Calculated properties

hexagonal CrYC2 in P63/mmc, no. 194 / r²SCAN / volume of the unit cell (Z = 2) 96.00 Å³
rhombohedral TaAlCr2Se6 in R3, no. 146 / MACE-MPA-0 (machine-learned potential) / volume of the unit cell (hexagonal axes, Z = 3) 630.0 Å³